DFT results

In2.167Sc3.833WO12 in R-3, random alloy
functional: r2SCAN meta-GGA
mixing energy: 14.6 meV/atom
interaction parameter: 0.200 eV per shared site
density: 5.95 g/cm³
volume above Vegard's law: 0.2 %